{"formula": "Ni5Fe2Si", "sg": "Pbam", "xc": "r2SCAN", "states at the Fermi level per eV per atom of its element (Fe 3d)": 1.04, "states at the Fermi level per eV per atom of its element (Ni 3d)": 0.67, "states at the Fermi level per eV per atom of its element (Si 3p)": 0.28}
{"formula": "Bi2ScBa", "sg": "C2/m", "xc": "r²SCAN+rVV10", "states at the Fermi level per eV per atom of its element (Ba 5d)": 0.17, "states at the Fermi level per eV per atom of its element (Sc 3d)": 0.18, "states at the Fermi level per eV per atom of its element (Bi 6s)": 0.008, "states at the Fermi level per eV per atom of its element (Bi 6p)": 0.36}
{"formula": "Sn3GaSr2", "sg": "Pmm2", "xc": "r2SCAN", "states at the Fermi level per eV per atom of its element (Sr 4d)": 0.30, "states at the Fermi level per eV per atom of its element (Ga 4s)": 0.084, "states at the Fermi level per eV per atom of its element (Ga 4p)": 0.29, "states at the Fermi level per eV per atom of its element (Sn 5s)": 0.082, "states at the Fermi level per eV per atom of its element (Sn 5p)": 0.30}
{"formula": "Pt4PdTe8", "sg": "R-3m", "xc": "r²SCAN+rVV10", "states at the Fermi level per eV per atom of its element (Pd 4d)": 0.53, "states at the Fermi level per eV per atom of its element (Pt 5d)": 0.19, "states at the Fermi level per eV per atom of its element (Te 5s)": 0.016, "states at the Fermi level per eV per atom of its element (Te 5p)": 0.41}